## SrSnO3 [Imma], O vacancy, site 8g at 0.25 0.04 0.25
r2SCAN with HSE06 band edges results
remark: further charges may be stable; The perfect crystal gains by a distortion that a defect or a carrier set off in another calculation, so it is probably unstable at 0 K, and these numbers are for the undistorted form
no-phonon line energy for hole trapping by the defect in charge state +1: 2.70 eV
mean energy of the phonons coupled to hole capture by a centre of charge +1: 46 meV

## Sr2Hf3O8 [C2/m, No. 12], hafnium vacancy, Wyck. 4h, x/a = 0, y/b = 0.26, z/c = 0.5
r2SCAN with HSE06 band edges results
ZPL energy for electron capture by the -2 charge state: 3.49 eV
structural relaxation energy after a defect of charge -2 captures an electron: 3.57 eV
average phonon energy for electron capture in charge state -2: 53 meV
HR factor S, lower limit (e⁻ capture, charge state -2): 67.0
classical electron capture barrier for charge state -2: 0.00 eV

## scheelite-type SrMoO4, fluorine atom occupying an oxygen lattice site
r2SCAN with HSE06 band edges results
no-phonon line energy for hole trapping by the defect in charge state 0: 3.76 eV
Franck–Condon shift for hole capture at charge 0: 1.04 eV
mean energy of the phonons coupled to hole capture by a centre of charge 0: 73 meV
classical energy barrier for hole capture by multiphonon emission at charge 0: 1.79 eV
E_em (radiative h⁺ capture, initial charge 0): 2.72 eV
full width at half maximum of the emission band at 300 K for hole capture at charge 0: 0.69 eV

## Ba(BF4)2 [C2/m, No. 12], sodium atom occupying a barium lattice site
r2SCAN with HSE06 band edges results
remark: further charges may be stable
ZPL energy for electron capture by the 0 charge state: 7.46 eV
structural relaxation energy after a defect of charge 0 captures an electron: 4.18 eV
average phonon energy for electron capture in charge state 0: 35 meV
HR factor S, lower limit (e⁻ capture, charge state 0): 118.5
classical electron capture barrier for charge state 0: 0.64 eV
free-to-bound emission peak (radiative electron capture, initial q = 0): 3.28 eV